ZnMgS2 (Pna21, #33), (110) facet, terminated by MgS over ZnS, from the bulk band edges | r²SCAN | surface electron affinity 2.96 eV
Fe2Rb4O5 (C2/c, #15), (11-1) facet, terminated by RbO over Rb, from the bulk band edges | HSE06 | surface electron affinity -0.03 eV